First-principles data

| Crystal | Symmetry | Theory | Result |
|---|---|---|---|
| GeAs (110) surface | I4mm | r2SCAN | surface energy 0.45 J/m2 |
| Tl2CdGeTe4 | I-42m | r2SCAN+rVV10 shifted to the HSE06 gap | theoretical onset above band gap 0.56 eV; onset of direct absorption at 10 per μm 1.81 eV; direct absorption at 589 nm 20 per μm; efficiency of an ideal solar cell 0.5 μm thick by direct absorption 14.6 % |